{"formula": "Rb₂Sn₂O₃", "sg": "R3̄m", "case": "p-type conduction", "xc": "r2SCAN + SOC", "peak thermoelectric power factor per relaxation time at 300 K [×10¹⁰ W/(m K² s)]": 2.0, "peak thermoelectric power factor per relaxation time at 600 K [×10¹⁰ W/(m K² s)]": 5.4, "peak thermoelectric power factor per relaxation time at 900 K [×10¹⁰ W/(m K² s)]": 9.6}
{"formula": "Zn₂TaN₃", "sg": "Cmc2₁", "case": "conduction electrons", "xc": "HSE06 + SOC", "peak relaxation-time-normalized power factor at 300 K with S at least 100 μV K⁻¹ in absolute value [×10¹⁰ W/(m K² s)]": 4.3, "peak relaxation-time-normalized power factor at 600 K with S at least 100 μV K⁻¹ in absolute value [×10¹⁰ W/(m K² s)]": 18}
{"formula": "Ba₈In₈O₁₉", "sg": "Cm", "case": "conduction electrons", "xc": "r2SCAN + SOC", "peak thermoelectric power factor per relaxation time at 300 K [×10¹⁰ W/(m K² s)]": 3.1, "peak thermoelectric power factor per relaxation time at 600 K [×10¹⁰ W/(m K² s)]": 8.2, "peak thermoelectric power factor per relaxation time at 900 K [×10¹⁰ W/(m K² s)]": 13}
{"formula": "C₂H₈Li₂N₁₀O₃", "sg": "P1̄", "case": "conduction electrons", "xc": "r2SCAN + SOC", "remark": "The electrons are so heavy that they may hop rather than move in bands, which the calculation assumes", "peak thermoelectric power factor per relaxation time at 300 K [×10¹⁰ W/(m K² s)]": 4.5, "peak thermoelectric power factor per relaxation time at 600 K [×10¹⁰ W/(m K² s)]": 4.2, "peak thermoelectric power factor per relaxation time at 900 K [×10¹⁰ W/(m K² s)]": 3.5}
{"formula": "AlGeTe₃", "sg": "P3̄1m", "case": "conduction electrons", "xc": "HSE06 + SOC", "peak thermoelectric power factor per relaxation time at 300 K [×10¹⁰ W/(m K² s)]": 26, "peak thermoelectric power factor per relaxation time at 600 K [×10¹⁰ W/(m K² s)]": 59, "peak thermoelectric power factor per relaxation time at 900 K [×10¹⁰ W/(m K² s)]": 86}
{"formula": "YInS₃", "sg": "P2₁/m", "case": "conduction electrons", "xc": "r2SCAN + SOC", "peak relaxation-time-normalized power factor at 900 K with S at least 100 μV K⁻¹ in absolute value [×10¹⁰ W/(m K² s)]": 23}
{"formula": "2H-AgGaO2", "sg": "P63/mmc", "case": "electrons", "xc": "HSE06 + SOC", "peak thermoelectric power factor per relaxation time at 300 K [×10¹⁰ W/(m K² s)]": 2.7, "peak thermoelectric power factor per relaxation time at 600 K [×10¹⁰ W/(m K² s)]": 7.6, "peak thermoelectric power factor per relaxation time at 900 K [×10¹⁰ W/(m K² s)]": 13}
{"formula": "Cd₃O₂S", "sg": "Cc", "case": "p-type conduction", "xc": "HSE06 + SOC", "peak relaxation-time-normalized power factor at 300 K with S at least 100 μV K⁻¹ in absolute value [×10¹⁰ W/(m K² s)]": 7.2}
{"formula": "SiO₂", "sg": "C222₁", "case": "p-type conduction", "xc": "r2SCAN + SOC", "peak thermoelectric power factor per relaxation time at 300 K [×10¹⁰ W/(m K² s)]": 13, "peak thermoelectric power factor per relaxation time at 600 K [×10¹⁰ W/(m K² s)]": 27, "peak thermoelectric power factor per relaxation time at 900 K [×10¹⁰ W/(m K² s)]": 33}
{"formula": "Ba3TeS2", "sg": "P-3m1", "case": "holes", "xc": "r2SCAN + SOC", "peak thermoelectric power factor per relaxation time at 300 K [×10¹⁰ W/(m K² s)]": 3.6, "peak thermoelectric power factor per relaxation time at 600 K [×10¹⁰ W/(m K² s)]": 7.3, "peak thermoelectric power factor per relaxation time at 900 K [×10¹⁰ W/(m K² s)]": 16}
{"formula": "SrMg₂WN₄", "sg": "Pmn2₁", "case": "p-type conduction", "xc": "r2SCAN + SOC", "peak thermoelectric power factor per relaxation time at 300 K [×10¹⁰ W/(m K² s)]": 21, "peak thermoelectric power factor per relaxation time at 600 K [×10¹⁰ W/(m K² s)]": 38, "peak thermoelectric power factor per relaxation time at 900 K [×10¹⁰ W/(m K² s)]": 42}
{"formula": "Tl₂Hg₂PdCl₈", "sg": "C2/m", "case": "p-type conduction", "xc": "r2SCAN + SOC", "remark": "The holes are so heavy that they may hop rather than move in bands, which the calculation assumes", "peak thermoelectric power factor per relaxation time at 300 K [×10¹⁰ W/(m K² s)]": 5.5, "peak thermoelectric power factor per relaxation time at 600 K [×10¹⁰ W/(m K² s)]": 6.7, "peak thermoelectric power factor per relaxation time at 900 K [×10¹⁰ W/(m K² s)]": 8.0}
{"formula": "Bi₂Te₂S", "sg": "P2₁/m", "case": "conduction electrons", "xc": "r2SCAN + SOC", "remark": "The undoped crystal's own electrons and holes change the coefficient by 10 μV/K or more up to 10¹⁹ per cm³ at 300 K, up to 10²⁰ at 600 K and up to 10²⁰ at 900 K, and the second set's often at heavier doping and lower temperature too. Those values hang on the gap, and on giving electrons and holes the same relaxation time. r2SCAN usually makes a gap too narrow. HSE06 gives these bands a gap of 0.18 eV", "peak relaxation-time-normalized power factor at 300 K with S at least 100 μV K⁻¹ in absolute value [×10¹⁰ W/(m K² s)]": 20}
{"formula": "monoclinic Cu₂SnS₃", "case": "conduction electrons", "xc": "r2SCAN + SOC", "remark": "The undoped crystal's own electrons and holes change the coefficient by 10 μV/K or more up to 10¹⁸ per cm³ at 300 K, up to 10¹⁹ at 600 K and up to 10²⁰ at 900 K, and the second set's often at heavier doping and lower temperature too. Those values hang on the gap, and on giving electrons and holes the same relaxation time. r2SCAN usually makes a gap too narrow. HSE06 gives these bands a gap of 0.57 eV", "peak thermoelectric power factor per relaxation time at 300 K [×10¹⁰ W/(m K² s)]": 6.2, "peak thermoelectric power factor per relaxation time at 600 K [×10¹⁰ W/(m K² s)]": 17, "peak thermoelectric power factor per relaxation time at 900 K [×10¹⁰ W/(m K² s)]": 27}
{"formula": "In(NO₃)₃", "sg": "Cc", "case": "conduction electrons", "xc": "HSE06 + SOC", "remark": "The electrons are so heavy that they may hop rather than move in bands, which the calculation assumes", "peak thermoelectric power factor per relaxation time at 300 K [×10¹⁰ W/(m K² s)]": 7.9, "peak thermoelectric power factor per relaxation time at 600 K [×10¹⁰ W/(m K² s)]": 7.0, "peak thermoelectric power factor per relaxation time at 900 K [×10¹⁰ W/(m K² s)]": 6.2}
{"formula": "half-Heusler TaFeSb", "case": "conduction electrons", "xc": "HSE06 + SOC", "peak thermoelectric power factor per relaxation time at 300 K [×10¹⁰ W/(m K² s)]": 7.5, "peak thermoelectric power factor per relaxation time at 600 K [×10¹⁰ W/(m K² s)]": 21, "peak thermoelectric power factor per relaxation time at 900 K [×10¹⁰ W/(m K² s)]": 53}
{"formula": "Cs₂Al₂O(PO₄)₂", "sg": "P1̄", "case": "conduction electrons", "xc": "HSE06 + SOC", "peak thermoelectric power factor per relaxation time at 300 K [×10¹⁰ W/(m K² s)]": 2.8, "peak thermoelectric power factor per relaxation time at 600 K [×10¹⁰ W/(m K² s)]": 7.9, "peak thermoelectric power factor per relaxation time at 900 K [×10¹⁰ W/(m K² s)]": 14}
{"formula": "BaYAgTe3", "sg": "Cmcm", "case": "holes", "xc": "r2SCAN + SOC", "remark": "The undoped crystal's own electrons and holes change the coefficient by 10 μV/K or more up to 10¹⁸ per cm³ at 900 K, and the second set's often at heavier doping and lower temperature too. Those values hang on the gap, and on giving electrons and holes the same relaxation time. r2SCAN usually makes a gap too narrow. HSE06 gives these bands a gap of 1.09 eV", "peak thermoelectric power factor per relaxation time at 300 K [×10¹⁰ W/(m K² s)]": 3.8, "peak thermoelectric power factor per relaxation time at 600 K [×10¹⁰ W/(m K² s)]": 12, "peak thermoelectric power factor per relaxation time at 900 K [×10¹⁰ W/(m K² s)]": 21}
{"formula": "Cu₂ZrTe₂Se", "sg": "C2/m", "case": "p-type conduction", "xc": "r2SCAN + SOC", "remark": "The undoped crystal's own electrons and holes change the coefficient by 10 μV/K or more up to 10¹⁸ per cm³ at 300 K, up to 10¹⁹ at 600 K and up to 10²⁰ at 900 K, and the second set's often at heavier doping and lower temperature too. Those values hang on the gap, and on giving electrons and holes the same relaxation time. r2SCAN usually makes a gap too narrow. HSE06 gives these bands a gap of 0.60 eV", "peak relaxation-time-normalized power factor at 600 K with S at least 100 μV K⁻¹ in absolute value [×10¹⁰ W/(m K² s)]": 10, "peak relaxation-time-normalized power factor at 900 K with S at least 100 μV K⁻¹ in absolute value [×10¹⁰ W/(m K² s)]": 18}
{"formula": "chalcopyrite ZnSnN₂", "case": "p-type conduction", "xc": "r2SCAN + SOC", "remark": "The undoped crystal's own electrons and holes change the coefficient by 10 μV/K or more up to 10¹⁹ per cm³ at 600 K and up to 10²⁰ at 900 K, and the second set's often at heavier doping and lower temperature too. Those values, of which some even have their sign reversed, hang on the gap, and on giving electrons and holes the same relaxation time. r2SCAN usually makes a gap too narrow. HSE06 gives these bands a gap of 1.18 eV", "peak thermoelectric power factor per relaxation time at 300 K [×10¹⁰ W/(m K² s)]": 20, "peak thermoelectric power factor per relaxation time at 600 K [×10¹⁰ W/(m K² s)]": 56, "peak thermoelectric power factor per relaxation time at 900 K [×10¹⁰ W/(m K² s)]": 91}
{"formula": "ZrC₅H₅Br₃", "sg": "P1̄", "case": "conduction electrons", "xc": "HSE06 + SOC", "remark": "The electrons are so heavy that they may hop rather than move in bands, which the calculation assumes", "peak thermoelectric power factor per relaxation time at 300 K [×10¹⁰ W/(m K² s)]": 4.1, "peak thermoelectric power factor per relaxation time at 600 K [×10¹⁰ W/(m K² s)]": 2.9, "peak thermoelectric power factor per relaxation time at 900 K [×10¹⁰ W/(m K² s)]": 2.1}
{"formula": "TbCuPb", "sg": "P63mc", "case": "holes", "xc": "HSE06", "peak thermoelectric power factor per relaxation time at 300 K [×10¹⁰ W/(m K² s)]": 0.083, "peak thermoelectric power factor per relaxation time at 600 K [×10¹⁰ W/(m K² s)]": 0.29, "peak thermoelectric power factor per relaxation time at 900 K [×10¹⁰ W/(m K² s)]": 0.72}
{"formula": "NaAuF4", "sg": "I4/mcm", "case": "holes", "xc": "r2SCAN + SOC", "peak thermoelectric power factor per relaxation time at 300 K [×10¹⁰ W/(m K² s)]": 21, "peak thermoelectric power factor per relaxation time at 600 K [×10¹⁰ W/(m K² s)]": 30, "peak thermoelectric power factor per relaxation time at 900 K [×10¹⁰ W/(m K² s)]": 30}
{"formula": "In₂P₂O₇", "sg": "P2₁/c", "case": "p-type conduction", "xc": "HSE06 + SOC", "remark": "The holes are so heavy that they may hop rather than move in bands, which the calculation assumes", "peak thermoelectric power factor per relaxation time at 300 K [×10¹⁰ W/(m K² s)]": 6.5, "peak thermoelectric power factor per relaxation time at 600 K [×10¹⁰ W/(m K² s)]": 10, "peak thermoelectric power factor per relaxation time at 900 K [×10¹⁰ W/(m K² s)]": 12}
{"formula": "Ge₂ON₂", "sg": "Cmc2₁", "case": "conduction electrons", "xc": "HSE06 + SOC", "peak thermoelectric power factor per relaxation time at 300 K [×10¹⁰ W/(m K² s)]": 2.4, "peak thermoelectric power factor per relaxation time at 600 K [×10¹⁰ W/(m K² s)]": 6.6, "peak thermoelectric power factor per relaxation time at 900 K [×10¹⁰ W/(m K² s)]": 12}
{"formula": "Sr2GeSe4", "sg": "Ama2", "case": "electrons", "xc": "r2SCAN + SOC", "peak thermoelectric power factor per relaxation time at 300 K [×10¹⁰ W/(m K² s)]": 2.7, "peak thermoelectric power factor per relaxation time at 600 K [×10¹⁰ W/(m K² s)]": 7.0, "peak thermoelectric power factor per relaxation time at 900 K [×10¹⁰ W/(m K² s)]": 11}
{"formula": "marcasite-type RuSb₂", "case": "conduction electrons", "xc": "r2SCAN + SOC", "remark": "The undoped crystal's own electrons and holes change the coefficient by 10 μV/K or more up to 10¹⁹ per cm³ at 300 K, up to 10²⁰ at 600 K and up to 10²⁰ at 900 K, and the second set's often at heavier doping and lower temperature too. Those values, of which some even have their sign reversed, hang on the gap, and on giving electrons and holes the same relaxation time. HSE06 gives these bands a gap of 0.52 eV", "peak relaxation-time-normalized power factor at 600 K with S at least 100 μV K⁻¹ in absolute value [×10¹⁰ W/(m K² s)]": 25}
{"formula": "LuMoO₄Cl", "sg": "P1̄", "case": "conduction electrons", "xc": "HSE06 + SOC", "peak thermoelectric power factor per relaxation time at 300 K [×10¹⁰ W/(m K² s)]": 5.3, "peak thermoelectric power factor per relaxation time at 600 K [×10¹⁰ W/(m K² s)]": 12, "peak thermoelectric power factor per relaxation time at 900 K [×10¹⁰ W/(m K² s)]": 16}
{"formula": "InAlN₂", "sg": "Pna2₁", "case": "conduction electrons", "xc": "r2SCAN + SOC", "peak thermoelectric power factor per relaxation time at 300 K [×10¹⁰ W/(m K² s)]": 1.9, "peak thermoelectric power factor per relaxation time at 600 K [×10¹⁰ W/(m K² s)]": 5.2, "peak thermoelectric power factor per relaxation time at 900 K [×10¹⁰ W/(m K² s)]": 9.3}
{"formula": "Ba₂Bi₂O₂Se₃", "sg": "C2/m", "case": "p-type conduction", "xc": "HSE06 + SOC", "peak thermoelectric power factor per relaxation time at 300 K [×10¹⁰ W/(m K² s)]": 9.6, "peak thermoelectric power factor per relaxation time at 600 K [×10¹⁰ W/(m K² s)]": 28, "peak thermoelectric power factor per relaxation time at 900 K [×10¹⁰ W/(m K² s)]": 44}
{"formula": "GaSbO₄", "sg": "Cmmm", "case": "conduction electrons", "xc": "HSE06 + SOC", "peak thermoelectric power factor per relaxation time at 300 K [×10¹⁰ W/(m K² s)]": 2.1, "peak thermoelectric power factor per relaxation time at 600 K [×10¹⁰ W/(m K² s)]": 5.9, "peak thermoelectric power factor per relaxation time at 900 K [×10¹⁰ W/(m K² s)]": 11}
{"formula": "layered hexagonal MgMoN₂", "case": "conduction electrons", "xc": "HSE06 + SOC", "peak thermoelectric power factor per relaxation time at 300 K [×10¹⁰ W/(m K² s)]": 22, "peak thermoelectric power factor per relaxation time at 600 K [×10¹⁰ W/(m K² s)]": 41, "peak thermoelectric power factor per relaxation time at 900 K [×10¹⁰ W/(m K² s)]": 61}